Simulation summary

- hexagonal TiO2 [P6222, No. 180]: DFT-PBEsol unit-cell volume (Z = 3) 177.8 Å³, volume per atom 19.76 Å³
- monoclinic Pb3Se2At2 [C2/m, No. 12]: r2SCAN+rVV10 unit-cell volume 513.7 Å³, number of atoms in the cell 14
- rhombohedral Pd3Pb2S2 [R-3m, No. 166]: r2SCAN+rVV10 unit-cell volume (hexagonal axes, Z = 3) 428.6 Å³, volume per atom 20.41 Å³
- CuPt-ordered InGaAs2 [R3m]: DFT-PBE unit-cell volume (hexagonal axes, 12 atoms) 320.8 Å³
- monoclinic Ba6PtS5 [C2/m, No. 12]: DFT-HSE06 unit-cell volume 790.4 Å³, number of formula units Z 2
- tetragonal LiRhH [P4/mmm, No. 123]: vdW-DF-cx unit-cell volume 27.42 Å³, number of atoms in the cell 3
- trigonal LaMn2Sb2 [P-3m1, No. 164]: MACE-MPA-0 (machine-learned potential) unit-cell volume 131.4 Å³, number of formula units Z 1
- tetragonal ordered Ga0.5Al0.5Sb [P-4m2, No. 115]: PET-OMAD-S (machine-learned potential) unit-cell volume (4 atoms) 115.3 Å³, volume per atom 28.83 Å³
- orthorhombic La2SbSe [Imma, No. 74]: MACE-MPA-0 (machine-learned potential) unit-cell volume (32 atoms) 1015 Å³
- rhombohedral Mg4P2Te [R-3m, No. 166]: DFT-HSE06 unit-cell volume (hexagonal axes) 539.7 Å³, number of atoms in the cell 21
- ScHfTi [Pmmn]: DFT-r2SCAN unit-cell volume 255.2 Å³, number of formula units Z 4
- hexagonal GaAs [P63/mmc, No. 194]: DFT (LDA) unit-cell volume (4 atoms) 74.04 Å³, volume per atom 18.51 Å³
- triclinic Li2CuPdCl6 [P1, No. 1]: DFT-r2SCAN unit-cell volume (Z = 1) 207.2 Å³, volume per atom 20.72 Å³
- NbTiGe [P-62m]: DFT-PBEsol unit-cell volume (Z = 3) 144.7 Å³
- rhombohedral Bi3ScO6 [R-3, No. 148]: DFT-r2SCAN unit-cell volume (hexagonal axes, 60 atoms) 963.0 Å³
- monoclinic Ca3In2As4 [C2/m, No. 12]: DFT-HSE06 unit-cell volume (Z = 2) 507.8 Å³